Computed values

- Na2NpSnSe4 (P2/m, #10): r2SCAN+rVV10 atomization energy per atom 3.95 eV/atom, D_calc 5.70 g cm⁻³, E_form (SOC) -1.261 eV/atom
- VCoSi (F-43m, #216): DFT-r2SCAN atomization energy per atom 5.22 eV/atom, D_calc 5.88 g cm⁻³
- La4GeS2 (Cmcm, #63): r2SCAN+rVV10 atomization energy per atom 5.56 eV/atom, D_calc 5.74 g cm⁻³
- Na2Ni2NpSe4 (P-1, #2): DFT-r2SCAN atomization energy per atom 3.96 eV/atom, D_calc 5.98 g cm⁻³, E_form (SOC) -1.068 eV/atom
- Mn2O2(CN2) (C2/m): DFT-r2SCAN atomization energy per atom 5.13 eV/atom, D_calc 4.09 g cm⁻³
- ordered Ba0.1875Sr0.75Ca0.0625 (P4/mmm, #123): DFT-r2SCAN atomization energy per atom 1.85 eV/atom, D_calc 2.68 g cm⁻³